CuS (R3̄m)
functional: r2SCAN+rVV10
volume of the conventional unit cell (hexagonal axes): 409.0 Å³
number of atoms in the cell: 24

Na₂SnH₅F (I4mm)
functional: SevenNet-0 (machine-learned potential)
remark: doubtful: it relaxed to a cell whose proportions differ from the given one's by over 8%
volume of the conventional unit cell (Z = 2): 244.9 Å³

Mg2Fe3Ni9P7 (P-6)
functional: r²SCAN
volume of the conventional unit cell: 246.3 Å³
number of atoms in the cell: 21

PbSi5C6 (Pmm2)
functional: r²SCAN
volume of the conventional unit cell: 136.7 Å³
number of atoms in the cell: 12

Sr₃ScInSb₄ (Pmn2₁)
functional: r²SCAN
volume of the conventional unit cell: 629.3 Å³
number of formula units Z: 2

Gd2S3-type Sc₂O₃ (Pnma)
functional: r²SCAN
volume of the conventional unit cell: 206.4 Å³
number of formula units Z: 4

Sc₄C₃ (I4̄3d)
functional: HISS
volume of the conventional unit cell (28 atoms): 369.5 Å³

Cu₄ZnGe₂ (P4/mmm)
functional: r²SCAN
volume of the conventional unit cell (7 atoms): 97.09 Å³